Calculated properties

MnNi7 [Fm-3m] / PBEsol+SOC / net magnetic moment μ: 0.96 μB/atom